Calculated properties

## STa2 in P4/nmm
vdW-DF3-opt2 results
net magnetic moment: 0.00 μB/formula unit

## Ag2In4Y5 in Pbam
r2SCAN results
net magnetic moment: 0.20 μB/formula unit